Within GGA-PBEsol, rutile HfO2 is found to have a unit cell volume (6 atoms) of 74.02 Å³.

Fe2Se2Cl15 (space group P-1, #2) was studied in r²SCAN+rVV10, where its unit cell volume (Z = 2) equals 1005 Å³ and its volume per atom equals 26.45 Å³.